Zr2Sn2FeCo (space group P4212, #90) was studied in DFT-PBEsol, where its volume of the unit cell (Z = 2) equals 208.1 Å³. MgZnO2 (space group C2/m, #12) was studied in PBEsol+U, where its conventional cell volume equals 147.6 Å³ and its number of formula units Z equals 4. wurtzite boron monophosphide (space group P63mc, #186) was studied in r2SCAN-L, where its unit-cell volume equals 46.70 Å³, its number of formula units Z equals 2 and its volume per atom equals 11.67 Å³. Within PET-MAD-S 1.6+D3(BJ) (machine-learned potential), YSc2InN4 (space group I4/mmm, #139) is found to have a volume of the unit cell of 199.0 Å³, a number of formula units Z of 2 and a volume per atom of 12.44 Å³. Within DFT-r2SCAN, MgPd6Tl (space group I4mm) is found to have a unit-cell volume of 253.9 Å³ and a number of atoms in the cell of 16. Within DFT-PBE, Y4Ti3NiO12 (space group P-1, #2) (remark: not the ground state) is found to have a unit cell volume (Z = 1) of 231.7 Å³. magnesium silicon diphosphide (space group Pna21, #33) was studied in DFT-r2SCAN, where its conventional cell volume equals 335.5 Å³ and its number of atoms in the cell equals 16. Within DFT-r2SCAN, Nb6GaPt (space group Pm-3, #200) is found to have a unit-cell volume (8 atoms) of 137.8 Å³ and a volume per atom of 17.22 Å³. Within DFT-r2SCAN, TaNbSnO6 (space group C2, #5) is found to have a unit cell volume of 467.8 Å³ and a number of formula units Z of 4. Within DFT-r2SCAN, monoclinic zinc metasilicate pyroxene is found to have a volume of the unit cell (Z = 8) of 443.2 Å³. GaAs (space group P42/mnm) was studied in DFT-r2SCAN, where its volume of the conventional unit cell (Z = 4) equals 192.0 Å³ and its volume per atom equals 24.00 Å³. Within r2SCANh, Na3Al3P4 (space group P-43m) is found to have a unit cell volume (10 atoms) of 206.9 Å³.